Computed values

crystal  space group  theory  remark  net moment per formula unit [μB]
GdRhO3  Pnma  r2SCAN  the magnetic order is undecided  0.00
Cr2Nb2C3  C2/m  r2SCAN  -  0.00
Be2MgH6  F222  HSE06  -  0.00
B5As3S3  Cc  r²SCAN+rVV10  -  0.00
Ni3V5Hf2  Pmma  r2SCAN  the magnetic order is undecided  0.92
Pd6CoFe  P4/mmm  rVV10  -  7.20
FeLaO2S  P4/mmm  RPBE  another spin order may be lower  3.42
Dy3S2  R-3m  r2SCAN  4f moments left out  1.11
Cr2H9N3  R3m  r²SCAN+rVV10  -  0.00
Ba2MgN2  Ibam  r2SCAN  -  0.00
Co9H  C2/m  r2SCAN  -  15.88
BiMnCrO5  Pbam  r²SCAN+U  the magnetic order is undecided  6.0